According to r2SCAN+rVV10, PtTe (R-3m) has a Pt-5d N(EF) per eV per Pt atom of 0.24, a Te-5s N(EF) per eV per Te atom of 0.018 and a Te-5p N(EF) per eV per Te atom of 0.55. At the DFT (r2SCAN) level, CsCl-type FeV shows a V-3d N(EF) per eV per V atom of 0.91 and a Fe-3d N(EF) per eV per Fe atom of 0.54. At the DFT (r2SCAN) level, La3Pd3In2Sn (Amm2) shows a Sn-5p N(EF) per eV per Sn atom of 0.53. According to DFT (r2SCAN), ZnPd3La2Sb4 (P-4m2) has a La-5d N(EF) per eV per La atom of 0.28, a La-4f N(EF) per eV per La atom of 0.092, a Pd-4d N(EF) per eV per Pd atom of 0.18, a Zn-3d N(EF) per eV per Zn atom of 0.008, a Sb-5s N(EF) per eV per Sb atom of 0.037 and a Sb-5p N(EF) per eV per Sb atom of 0.26. According to DFT (r2SCAN), Ga3Ta2Y4C3 (C2/c) has an Y-4d N(EF) per eV per Y atom of 0.35, a Ta-5d N(EF) per eV per Ta atom of 0.41, a Ga-4s N(EF) per eV per Ga atom of 0.024, a Ga-4p N(EF) per eV per Ga atom of 0.22 and a C-2p N(EF) per eV per C atom of 0.083. At the DFT (r2SCAN) level, Pt3Y2Ge (R-3m) shows an Y-4d N(EF) per eV per Y atom of 0.41, a Pt-5d N(EF) per eV per Pt atom of 0.17, a Ge-4s N(EF) per eV per Ge atom of 0.042 and a Ge-4p N(EF) per eV per Ge atom of 0.27. According to DFT (r2SCAN), ZnAu4Mg5 (P4/mmm) has an Au-5d N(EF) per eV per Au atom of 0.043 and a Zn-3d N(EF) per eV per Zn atom of 0.004. According to DFT (r2SCAN), Fe4TiZr (F-43m) has a Zr-4d N(EF) per eV per Zr atom of 0.57, a Ti-3d N(EF) per eV per Ti atom of 0.77 and a Fe-3d N(EF) per eV per Fe atom of 0.44. At the DFT (r2SCAN) level, AlCu5 (C2/m) shows a Cu-3d N(EF) per eV per Cu atom of 0.095 and an Al-3p N(EF) per eV per Al atom of 0.44. According to DFT (r2SCAN), AgCuMg2 (P4/mmm) has a Cu-3d N(EF) per eV per Cu atom of 0.053 and an Ag-4d N(EF) per eV per Ag atom of 0.025. According to DFT (r2SCAN), RuVNb3 (C2/m) has a Nb-4d N(EF) per eV per Nb atom of 0.52, a V-3d N(EF) per eV per V atom of 0.79 and a Ru-4d N(EF) per eV per Ru atom of 0.29. According to DFT (r2SCAN), PbCd2Th (P4/mmm) has a Th-6d N(EF) per eV per Th atom of 0.78, a Th-5f N(EF) per eV per Th atom of 0.34, a Cd-4d N(EF) per eV per Cd atom of 0.008, a Pb-6s N(EF) per eV per Pb atom of 0.020 and a Pb-6p N(EF) per eV per Pb atom of 0.28. According to DFT (r2SCAN), Ca5Zn2Sb (I4/mcm) has a Ca-3d N(EF) per eV per Ca atom of 0.64, a Zn-3d N(EF) per eV per Zn atom of 0.007, a Sb-5s N(EF) per eV per Sb atom of 0.008 and a Sb-5p N(EF) per eV per Sb atom of 0.16. According to DFT (r2SCAN), NP-SnPtLa has a La-5d N(EF) per eV per La atom of 0.72, a La-4f N(EF) per eV per La atom of 0.11, a Pt-5d N(EF) per eV per Pt atom of 0.30, a Sn-5s N(EF) per eV per Sn atom of 0.039 and a Sn-5p N(EF) per eV per Sn atom of 0.67. According to DFT (r2SCAN), Ba2PdOsO6 (C2/m) has a Ba-5d N(EF) per eV per Ba atom of 0.013, a Pd-4d N(EF) per eV per Pd atom of 0.040, an Os-5d N(EF) per eV per Os atom of 0.24 and an O-2p N(EF) per eV per O atom of 0.041. According to DFT (r2SCAN), CuFe4Ta (F-43m) has a Ta-5d N(EF) per eV per Ta atom of 0.93, a Fe-3d N(EF) per eV per Fe atom of 1.25 and a Cu-3d N(EF) per eV per Cu atom of 0.36. At the DFT (r2SCAN) level, Ta4RhIr3 (Pmmm) shows a Ta-5d N(EF) per eV per Ta atom of 0.86, a Rh-4d N(EF) per eV per Rh atom of 0.36 and an Ir-5d N(EF) per eV per Ir atom of 0.36. According to r2SCAN+rVV10, ScNdSb (I4/mmm) has a Nd-5d N(EF) per eV per Nd atom of 0.90, a Sc-3d N(EF) per eV per Sc atom of 1.43, a Sb-5s N(EF) per eV per Sb atom of 0.008 and a Sb-5p N(EF) per eV per Sb atom of 0.087. At the DFT (r2SCAN) level, Hf10Si7 (P-31m) shows a Hf-5d N(EF) per eV per Hf atom of 0.58 and a Si-3p N(EF) per eV per Si atom of 0.090. At the DFT (r2SCAN) level, Ga2Pt3Sr3 (Pnma) shows a Sr-4d N(EF) per eV per Sr atom of 0.24, a Pt-5d N(EF) per eV per Pt atom of 0.11, a Ga-4s N(EF) per eV per Ga atom of 0.030 and a Ga-4p N(EF) per eV per Ga atom of 0.33. At the DFT (r2SCAN) level, Zn3Pd3Si (R-3m) shows a Pd-4d N(EF) per eV per Pd atom of 0.19, a Zn-3d N(EF) per eV per Zn atom of 0.006 and a Si-3p N(EF) per eV per Si atom of 0.52. At the DFT (r2SCAN) level, Au2La (P6/mmm) shows a La-5d N(EF) per eV per La atom of 1.20, a La-4f N(EF) per eV per La atom of 0.16 and an Au-5d N(EF) per eV per Au atom of 0.057. According to DFT (r2SCAN), Rh8Eu3B6 (Fmmm) has a Eu-5d N(EF) per eV per Eu atom of 0.21, a Eu-4f N(EF) per eV per Eu atom of 1.51, a Rh-4d N(EF) per eV per Rh atom of 0.29 and a B-2p N(EF) per eV per B atom of 0.17. At the DFT (r2SCAN) level, Zr2TiIr3 (Immm) shows a Zr-4d N(EF) per eV per Zr atom of 0.31, a Ti-3d N(EF) per eV per Ti atom of 0.33 and an Ir-5d N(EF) per eV per Ir atom of 0.14. According to DFT (r2SCAN), BiZn2Pd6 (C2/m) has a Pd-4d N(EF) per eV per Pd atom of 0.45, a Zn-3d N(EF) per eV per Zn atom of 0.009, a Bi-6s N(EF) per eV per Bi atom of 0.096 and a Bi-6p N(EF) per eV per Bi atom of 0.77. At the DFT (r2SCAN) level, AgPdCaBa (R3m) shows a Ba-5d N(EF) per eV per Ba atom of 0.68, a Ca-3d N(EF) per eV per Ca atom of 0.33, a Pd-4d N(EF) per eV per Pd atom of 0.072 and an Ag-4d N(EF) per eV per Ag atom of 0.017. At the DFT (r2SCAN) level, Hf3Sc3MnN8 (R-3m) shows a Mn-3d N(EF) per eV per Mn atom of 0.088, a Sc-3d N(EF) per eV per Sc atom of 0.22, a Hf-5d N(EF) per eV per Hf atom of 0.21 and a N-2p N(EF) per eV per N atom of 0.035. According to DFT (r2SCAN), Sn2Pt2Sr (C2/m) has a Sr-4d N(EF) per eV per Sr atom of 0.25, a Pt-5d N(EF) per eV per Pt atom of 0.21, a Sn-5s N(EF) per eV per Sn atom of 0.059 and a Sn-5p N(EF) per eV per Sn atom of 0.32. At the DFT (r2SCAN) level, Al3TiSc2 (Imma) shows a Sc-3d N(EF) per eV per Sc atom of 0.63, a Ti-3d N(EF) per eV per Ti atom of 1.02 and an Al-3p N(EF) per eV per Al atom of 0.11. At the DFT (r2SCAN) level, Sn3Au7Ca3 (P63/m) shows a Ca-3d N(EF) per eV per Ca atom of 0.37, an Au-5d N(EF) per eV per Au atom of 0.093, a Sn-5s N(EF) per eV per Sn atom of 0.047 and a Sn-5p N(EF) per eV per Sn atom of 0.75. According to r2SCAN+rVV10, Au2Ba5N2 (C2/m) has a Ba-5d N(EF) per eV per Ba atom of 0.24, an Au-5d N(EF) per eV per Au atom of 0.016 and a N-2p N(EF) per eV per N atom of 0.14. According to DFT (r2SCAN), AuPdZrSc (F-43m) has a Sc-3d N(EF) per eV per Sc atom of 0.95, a Zr-4d N(EF) per eV per Zr atom of 1.50, a Pd-4d N(EF) per eV per Pd atom of 0.26 and an Au-5d N(EF) per eV per Au atom of 0.13.